compound  symmetry  method  remark  result
rhombohedral K<sub>4</sub>CdAs<sub>2</sub>  #166  HSE06 + SOC  -  intrinsic Seebeck coefficient at 900 K -637 uV/K
tetragonal Ba<sub>3</sub>Sn<sub>2</sub>  #96  r2SCAN + SOC  The undoped crystal's own electrons and holes change the coefficient by 10 μV/K or more up to 10¹⁹ per cm³ at 600 K and up to 10²⁰ at 900 K, and the second set's often at heavier doping and lower temperature too. Those values, of which some even have their sign reversed, hang on the gap, and on giving electrons and holes the same relaxation time. r2SCAN usually makes a gap too narrow. HSE06 gives these bands a gap of 0.71 eV  intrinsic Seebeck coefficient at 300 K -324 uV/K; intrinsic Seebeck coefficient at 600 K -161 uV/K; intrinsic Seebeck coefficient at 900 K -106 uV/K
monoclinic AgGa<sub>5</sub>Te<sub>8</sub>  #5  r2SCAN + SOC  The undoped crystal's own electrons and holes change the coefficient by 10 μV/K or more up to 10¹⁸ per cm³ at 300 K, up to 10¹⁹ at 600 K and up to 10²⁰ at 900 K, and the second set's often at heavier doping and lower temperature too. Those values, of which some even have their sign reversed, hang on the gap, and on giving electrons and holes the same relaxation time. r2SCAN usually makes a gap too narrow. HSE06 gives these bands a gap of 0.56 eV  intrinsic S(300 K) along the σ<sub>max</sub> axis -202 uV/K; intrinsic S(600 K) along the σ<sub>max</sub> axis -171 uV/K; intrinsic S(900 K) along the σ<sub>max</sub> axis -151 uV/K; intrinsic thermopower along the second most conductive direction at 300 K -182 uV/K; intrinsic thermopower along the second most conductive direction at 600 K -107 uV/K; intrinsic thermopower along the second most conductive direction at 900 K -93 uV/K
hexagonal TbH<sub>3</sub>  -  HSE06  -  undoped a-axis Seebeck coefficient at 300 K 33 uV/K; undoped a-axis Seebeck coefficient at 600 K 19 uV/K; undoped a-axis Seebeck coefficient at 900 K 15 uV/K; thermopower S (undoped, c direction, 300 K) 113 uV/K; thermopower S (undoped, c direction, 600 K) 72 uV/K; thermopower S (undoped, c direction, 900 K) 57 uV/K
orthorhombic IrGeP  #31  r2SCAN + SOC  The undoped crystal's own electrons and holes change the coefficient by 10 μV/K or more up to 10¹⁸ per cm³ at 300 K, up to 10¹⁹ at 600 K and up to 10²⁰ at 900 K, and the second set's often at heavier doping and lower temperature too. Those values hang on the gap, and on giving electrons and holes the same relaxation time. r2SCAN usually makes a gap too narrow. HSE06 gives these bands a gap of 0.45 eV  undoped a-axis Seebeck coefficient at 300 K 111 uV/K; undoped a-axis Seebeck coefficient at 600 K 56 uV/K; undoped a-axis Seebeck coefficient at 900 K 30 uV/K; intrinsic S<sub>bb</sub>(300 K) -139 uV/K; intrinsic S<sub>bb</sub>(600 K) -126 uV/K; intrinsic S<sub>bb</sub>(900 K) -107 uV/K
rhombohedral K<sub>4</sub>BeAs<sub>2</sub>  #166  r2SCAN + SOC  The undoped crystal's own electrons and holes change the coefficient by 10 μV/K or more up to 10¹⁸ per cm³ at 900 K, and the second set's often at heavier doping and lower temperature too. Those values hang on the gap, and on giving electrons and holes the same relaxation time. r2SCAN usually makes a gap too narrow. HSE06 gives these bands a gap of 1.55 eV; The holes are so heavy that they may hop rather than move in bands, which the calculation assumes  undoped a-axis Seebeck coefficient at 900 K -648 uV/K; thermopower S (undoped, c direction, 900 K) -735 uV/K
trigonal Pb<sub>2</sub>Bi<sub>2</sub>Se<sub>5</sub>  #164  HSE06 + SOC  -  undoped a-axis Seebeck coefficient at 300 K -172 uV/K; thermopower S (undoped, c direction, 300 K) 6 uV/K; thermopower S (undoped, c direction, 600 K) 272 uV/K; thermopower S (undoped, c direction, 900 K) 350 uV/K
Tl<sub>2</sub>Pt<sub>2</sub>O<sub>7</sub> pyrochlore  -  HSE06 + SOC  -  intrinsic Seebeck coefficient at 900 K -570 uV/K
rhombohedral InSbTe<sub>2</sub>  #160  r2SCAN + SOC  The undoped crystal's own electrons and holes change the coefficient by 10 μV/K or more up to 10²⁰ per cm³ at 300 K, up to 10²⁰ at 600 K and up to 10²⁰ at 900 K, and the second set's often at heavier doping and lower temperature too. Those values hang on the overlap, and on giving electrons and holes the same relaxation time. r2SCAN can close a real gap. HSE06 gives these bands no gap  undoped a-axis Seebeck coefficient at 300 K 31 uV/K; undoped a-axis Seebeck coefficient at 600 K 39 uV/K; undoped a-axis Seebeck coefficient at 900 K 27 uV/K; thermopower S (undoped, c direction, 300 K) -12 uV/K; thermopower S (undoped, c direction, 600 K) -27 uV/K; thermopower S (undoped, c direction, 900 K) -41 uV/K
ZrTe5  Cmcm  HSE06 + SOC  -  undoped a-axis Seebeck coefficient at 300 K -85 uV/K; undoped a-axis Seebeck coefficient at 600 K -69 uV/K
orthorhombic BaSrGe  #62  r2SCAN + SOC  The undoped crystal's own electrons and holes change the coefficient by 10 μV/K or more up to 10¹⁸ per cm³ at 300 K, up to 10¹⁹ at 600 K and up to 10²⁰ at 900 K, and the second set's often at heavier doping and lower temperature too. Those values, of which some even have their sign reversed, hang on the gap, and on giving electrons and holes the same relaxation time. r2SCAN usually makes a gap too narrow. HSE06 gives these bands a gap of 0.36 eV  undoped a-axis Seebeck coefficient at 300 K -160 uV/K; undoped a-axis Seebeck coefficient at 600 K -67 uV/K; intrinsic S<sub>bb</sub>(300 K) 4 uV/K; intrinsic S<sub>bb</sub>(900 K) -36 uV/K
tetragonal Pd<sub>5</sub>SnSi  #123  r2SCAN + SOC  The undoped crystal's own electrons and holes change the coefficient by 10 μV/K or more up to 10²⁰ per cm³ at 300 K, up to 10²¹ at 600 K and up to 10²¹ at 900 K, and the second set's often at heavier doping and lower temperature too. Those values hang on the overlap, and on giving electrons and holes the same relaxation time  undoped a-axis Seebeck coefficient at 300 K 4 uV/K; undoped a-axis Seebeck coefficient at 600 K 7 uV/K; undoped a-axis Seebeck coefficient at 900 K 9 uV/K; thermopower S (undoped, c direction, 300 K) 3 uV/K; thermopower S (undoped, c direction, 600 K) 6 uV/K; thermopower S (undoped, c direction, 900 K) 8 uV/K
rhombohedral TlInS<sub>2</sub>  #166  r2SCAN + SOC  The undoped crystal's own electrons and holes change the coefficient by 10 μV/K or more up to 10¹⁸ per cm³ at 900 K, and the second set's often at heavier doping and lower temperature too. Those values hang on the gap, and on giving electrons and holes the same relaxation time. r2SCAN usually makes a gap too narrow. HSE06 gives these bands a gap of 1.21 eV  intrinsic Seebeck coefficient at 600 K -160 uV/K; intrinsic Seebeck coefficient at 900 K -121 uV/K
triclinic Ba<sub>4</sub>VN<sub>4</sub>  #2  HSE06 + SOC  -  intrinsic S(300 K) along the σ<sub>max</sub> axis 92 uV/K; intrinsic S(600 K) along the σ<sub>max</sub> axis 94 uV/K; intrinsic S(900 K) along the σ<sub>max</sub> axis 82 uV/K; intrinsic thermopower along the second most conductive direction at 300 K -366 uV/K; intrinsic thermopower along the second most conductive direction at 600 K -172 uV/K; intrinsic thermopower along the second most conductive direction at 900 K -97 uV/K
orthorhombic MgCdTeSe  #24  r2SCAN + SOC  -  intrinsic Seebeck coefficient at 900 K -630 uV/K
Zn2Sn2As3P  C2  HSE06 + SOC  -  intrinsic S(600 K) along the σ<sub>max</sub> axis -478 uV/K; intrinsic S(900 K) along the σ<sub>max</sub> axis -311 uV/K; intrinsic thermopower along the second most conductive direction at 600 K -549 uV/K; intrinsic thermopower along the second most conductive direction at 900 K -351 uV/K; intrinsic Seebeck coefficient along the least conductive principal axis at 600 K -613 uV/K; intrinsic Seebeck coefficient along the least conductive principal axis at 900 K -387 uV/K
monoclinic Sn<sub>2</sub>TeSe<sub>6</sub>  #12  HSE06 + SOC  -  intrinsic Seebeck coefficient at 300 K -196 uV/K; intrinsic Seebeck coefficient at 600 K -109 uV/K; intrinsic Seebeck coefficient at 900 K -81 uV/K
orthorhombic ZrPtSi  #62  r2SCAN + SOC  The undoped crystal's own electrons and holes change the coefficient by 10 μV/K or more up to 10²¹ per cm³ at 300 K, up to 10²¹ at 600 K and up to 10²¹ at 900 K, and the second set's often at heavier doping and lower temperature too. Those values, of which some even have their sign reversed, hang on the overlap, and on giving electrons and holes the same relaxation time. HSE06 gives these bands no gap  intrinsic Seebeck coefficient at 300 K -15 uV/K; intrinsic Seebeck coefficient at 600 K -12 uV/K; intrinsic Seebeck coefficient at 900 K -19 uV/K
tetragonal ZnP<sub>4</sub>  #92  r2SCAN + SOC  The undoped crystal's own electrons and holes change the coefficient by 10 μV/K or more up to 10¹⁸ per cm³ at 900 K, and the second set's often at heavier doping and lower temperature too. Those values hang on the gap, and on giving electrons and holes the same relaxation time. r2SCAN usually makes a gap too narrow. HSE06 gives these bands a gap of 1.55 eV  undoped a-axis Seebeck coefficient at 600 K 8 uV/K; undoped a-axis Seebeck coefficient at 900 K -53 uV/K; thermopower S (undoped, c direction, 600 K) 578 uV/K; thermopower S (undoped, c direction, 900 K) 422 uV/K
monoclinic GeIrTe  #14  r2SCAN + SOC  The undoped crystal's own electrons and holes change the coefficient by 10 μV/K or more up to 10¹⁸ per cm³ at 900 K, and the second set's often at heavier doping and lower temperature too. Those values hang on the gap, and on giving electrons and holes the same relaxation time. r2SCAN usually makes a gap too narrow. HSE06 gives these bands a gap of 1.32 eV  intrinsic S(600 K) along the σ<sub>max</sub> axis 493 uV/K; intrinsic S(900 K) along the σ<sub>max</sub> axis 342 uV/K; intrinsic thermopower along the second most conductive direction at 600 K 26 uV/K; intrinsic thermopower along the second most conductive direction at 900 K 43 uV/K; intrinsic Seebeck coefficient along the least conductive principal axis at 600 K -368 uV/K; intrinsic Seebeck coefficient along the least conductive principal axis at 900 K -175 uV/K
monoclinic Zr<sub>3</sub>Sn<sub>2</sub>S<sub>8</sub>  #12  r2SCAN + SOC  The undoped crystal's own electrons and holes change the coefficient by 10 μV/K or more up to 10¹⁸ per cm³ at 600 K and up to 10¹⁹ at 900 K, and the second set's often at heavier doping and lower temperature too. Those values hang on the gap, and on giving electrons and holes the same relaxation time. r2SCAN usually makes a gap too narrow. HSE06 gives these bands a gap of 1.03 eV  intrinsic S(600 K) along the σ<sub>max</sub> axis 64 uV/K; intrinsic S(900 K) along the σ<sub>max</sub> axis 146 uV/K; intrinsic thermopower along the second most conductive direction at 600 K 512 uV/K; intrinsic thermopower along the second most conductive direction at 900 K 340 uV/K; intrinsic Seebeck coefficient along the least conductive principal axis at 600 K -479 uV/K; intrinsic Seebeck coefficient along the least conductive principal axis at 900 K -352 uV/K
CuSn2As3  Cc  r2SCAN + SOC  The undoped crystal's own electrons and holes change the coefficient by 10 μV/K or more up to 10¹⁹ per cm³ at 300 K, up to 10²⁰ at 600 K and up to 10²⁰ at 900 K, and the second set's often at heavier doping and lower temperature too. Those values, of which some even have their sign reversed, hang on the overlap, and on giving electrons and holes the same relaxation time. r2SCAN can close a real gap  intrinsic Seebeck coefficient at 300 K -50 uV/K; intrinsic Seebeck coefficient at 600 K -68 uV/K; intrinsic Seebeck coefficient at 900 K -66 uV/K
defect chalcopyrite ZnGa<sub>2</sub>Te<sub>4</sub>  -  HSE06 + SOC  -  intrinsic Seebeck coefficient at 900 K -145 uV/K
half-Heusler TmAuSn  -  HSE06  -  intrinsic Seebeck coefficient at 300 K 17 uV/K; intrinsic Seebeck coefficient at 600 K 5 uV/K; intrinsic Seebeck coefficient at 900 K 3 uV/K
tetragonal Zn<sub>2</sub>SnTe<sub>4</sub>  #111  r2SCAN + SOC  The undoped crystal's own electrons and holes change the coefficient by 10 μV/K or more up to 10¹⁹ per cm³ at 300 K, up to 10²⁰ at 600 K and up to 10²⁰ at 900 K, and the second set's often at heavier doping and lower temperature too. Those values, of which some even have their sign reversed, hang on the gap, and on giving electrons and holes the same relaxation time. r2SCAN usually makes a gap too narrow. HSE06 gives these bands a gap of 0.19 eV  intrinsic Seebeck coefficient at 300 K -67 uV/K; intrinsic Seebeck coefficient at 600 K -61 uV/K; intrinsic Seebeck coefficient at 900 K -55 uV/K
half-Heusler ScPdBi  #216  r2SCAN + SOC  The undoped crystal's own electrons and holes change the coefficient by 10 μV/K or more up to 10¹⁹ per cm³ at 300 K, up to 10²⁰ at 600 K and up to 10²⁰ at 900 K, and the second set's often at heavier doping and lower temperature too. Those values hang on the gap, and on giving electrons and holes the same relaxation time. HSE06 gives these bands a gap of 0.24 eV  intrinsic Seebeck coefficient at 300 K 77 uV/K; intrinsic Seebeck coefficient at 600 K 23 uV/K; intrinsic Seebeck coefficient at 900 K 7 uV/K
orthorhombic InSbSe<sub>3</sub>  #36  HSE06 + SOC  -  thermopower S (undoped, c direction, 900 K) -57 uV/K
defect chalcopyrite HgGa<sub>2</sub>Te<sub>4</sub>  #82  HSE06 + SOC  -  undoped a-axis Seebeck coefficient at 600 K -510 uV/K; undoped a-axis Seebeck coefficient at 900 K -398 uV/K; thermopower S (undoped, c direction, 600 K) -517 uV/K; thermopower S (undoped, c direction, 900 K) -330 uV/K
hexagonal ZnO  #186  r2SCAN + SOC  The undoped crystal's own electrons and holes change the coefficient by 10 μV/K or more up to 10¹⁸ per cm³ at 900 K, and the second set's often at heavier doping and lower temperature too. Those values hang on the gap, and on giving electrons and holes the same relaxation time. r2SCAN usually makes a gap too narrow. HSE06 gives these bands a gap of 2.45 eV  intrinsic Seebeck coefficient at 900 K -524 uV/K
orthorhombic Ag<sub>2</sub>HgSI<sub>2</sub>  #36  r2SCAN + SOC  -  intrinsic Seebeck coefficient at 900 K -753 uV/K
tetragonal ordered Cd<sub>0.5</sub>Zn<sub>0.5</sub>Se  #115  HSE06 + SOC  -  intrinsic Seebeck coefficient at 900 K -697 uV/K
Ba3Mg2Cu2P4  P-3m1  HSE06 + SOC  -  undoped a-axis Seebeck coefficient at 600 K 212 uV/K; undoped a-axis Seebeck coefficient at 900 K 138 uV/K